## BaO6ScSrTi [F-43m, no. 216]
PBEsol+U results
volume of the conventional unit cell: 527.8 Å³
number of formula units Z: 4
volume per atom: 13.19 Å³

## AlB2N4Y [P3m1, no. 156]
PBE+D3(BJ) results
unit cell volume (Z = 1): 76.11 Å³

## Cu2O5Se [C2/m, no. 12]
r2SCAN+rVV10 results
cell volume V: 396.2 Å³
number of formula units Z: 4
volume per atom: 12.38 Å³

## CoGe3Pd17Si6 [Amm2, no. 38]
r2SCAN results
conventional cell volume (54 atoms): 778.1 Å³